Simulation summary

With r2SCAN+rVV10, we obtain for BaCaF (P4/nmm) a magnetic moment per formula unit of 0.00 μB.
Calculations on Ca3Sb (P42/n) with r²SCAN (remark: the magnetic order is undecided) yield a total spin moment of 0.2 μB/formula unit.
Calculations on Zn<sub>2</sub>Ti<sub>4</sub>N<sub>3</sub> (No. 164) with r²SCAN yield a net magnetic moment of 0.00 μB per formula unit.
With r2SCAN+rVV10, we obtain for Mg3MnTe4 (Pnma) a net moment per formula unit of 0.00 μB.
Calculations on Co<sub>2</sub>ZrIn (No. 225) with r²SCAN yield a net moment per formula unit of 0.00 μB.
Calculations on Mn<sub>2</sub>AlGaN (No. 123) with GGA-PBEsol (remark: another spin order may be lower) yield a total magnetic moment of 4.58 μB/formula unit.
With optPBE-vdW, we obtain for Na2Rh (Fm-3m) (remark: another spin order may be lower) a magnetic moment of 0.87 μB/formula unit.
Calculations on Cs<sub>2</sub>O<sub>3</sub>(ClO<sub>4</sub>) (No. 38) with r²SCAN (remark: the magnetic order is undecided) yield a magnetic moment per formula unit of 1.0 μB.
With r2SCAN+rVV10, we obtain for V<sub>3</sub>Se<sub>4</sub> (No. 12) a total magnetic moment of 0.00 μB/formula unit.
Calculations on RbAg2NbS4 (C2) with r²SCAN yield a total magnetic moment of 0.00 μB/formula unit.
With r²SCAN, we obtain for KHgCd (No. 53) a net magnetic moment per f.u. of 0.00 μ_B.
Calculations on B<sub>6</sub>S (No. 57) with r2SCAN+rVV10 yield a net magnetic moment per f.u. of 0.00 μ_B.
Calculations on SnVN<sub>2</sub>F<sub>2</sub> (No. 6) with HSE03 (remark: another spin order may be lower) yield a total spin moment of 1.00 μB/formula unit.
Calculations on Ba3Hf2Se7 (I4/mmm) with r²SCAN yield a magnetic moment per formula unit of 0.00 μB.
With r²SCAN, we obtain for K2TlRhF6 (R3) a net magnetic moment per f.u. of 0.00 μ_B.
Calculations on SrScGaGeO<sub>6</sub> (No. 14) with r²SCAN yield a total magnetic moment per formula unit of 0.00 μB.
Calculations on BaZnF<sub>4</sub> (No. 36) with r2SCAN+rVV10 yield a total magnetic moment of 0.00 μB per formula unit.
Calculations on CoNi3Fe2 (P2/m) with GGA-PBEsol (remark: another spin order may be lower) yield a magnetic moment of 8.78 μB per formula unit.
Calculations on NbPTe<sub>3</sub>Se (No. 2) with r2SCAN+rVV10 (remark: the magnetic order is undecided) yield a total spin moment per formula unit of 0.74 μB.
With r²SCAN, we obtain for Ca<sub>3</sub>Mn<sub>2</sub>N<sub>4</sub> (No. 52) a net magnetic moment per f.u. of 0.00 μ_B.
With r²SCAN, we obtain for CuScZrS<sub>4</sub> (No. 74) a net magnetic moment of 0.00 μB per formula unit.
With r²SCAN, we obtain for Ti<sub>9</sub>Pb<sub>2</sub>C<sub>6</sub> (No. 162) a net moment of 0.00 μB/formula unit.
With r2SCAN+rVV10, we obtain for CsK<sub>2</sub>Bi (No. 186) a total spin moment per formula unit of 0.00 μB.
With r²SCAN, we obtain for LiFeCo<sub>2</sub> (No. 123) a total spin moment of 6.10 μB per formula unit.
With r²SCAN, we obtain for Y2BiO2 (P-3m1) a net magnetic moment of 0.00 μB per formula unit.
With r2SCAN+rVV10, we obtain for NbOBr<sub>2</sub> (No. 5) a total spin moment per formula unit of 0.00 μB.
With rev-vdW-DF2, we obtain for Cr<sub>5</sub>B<sub>3</sub> (No. 140) a total spin moment of 0.00 μB/formula unit.
Calculations on BaSrMnVO<sub>6</sub> (No. 216) with optB88-vdW (remark: another spin order may be lower) yield a magnetic moment of 2.08 μB per formula unit.
Calculations on K2Ba5Nb8O26 (Cm) with r²SCAN yield a magnetic moment of 0.00 μB/formula unit.
Calculations on WMoN<sub>4</sub> (No. 59) with r2SCAN+rVV10 yield a magnetic moment per formula unit of 0.00 μB.
With GGA-PBEsol, we obtain for TlV2Se2 (I4/mmm) a net magnetic moment of 0.00 μB/formula unit.
With EV93, we obtain for V3Co2 (P4/mmm) (remark: another spin order may be lower) a total magnetic moment of 3.22 μB per formula unit.